Calculated properties

[r2SCAN] orthorhombic Sc5Sb4Se (space group Immm, No. 71): elastic constant (C44) = 32.4 GPa, elastic constant (C55) = 68.6 GPa, elastic constant (C66) = 33.4 GPa
[r2SCAN] cubic MgPtAgZn (space group F-43m, No. 216): elastic constant (C11) = 134 GPa, elastic constant (C12) = 117 GPa, elastic constant (C44) = 70.0 GPa
[r2SCAN] orthorhombic Sc2NiSi3 (space group Fmmm, No. 69): elastic constant (C11) = 152 GPa, elastic constant (C12) = 49.7 GPa, elastic constant (C13) = 50.2 GPa, elastic constant (C22) = 283 GPa, elastic constant (C23) = 107 GPa, elastic constant (C33) = 286 GPa
[r2SCAN+U] triclinic Cr4OF11 (space group P1, No. 1): elastic constant (C45) = 1.9 GPa, elastic constant (C46) = -2.4 GPa, elastic constant (C56) = -36.4 GPa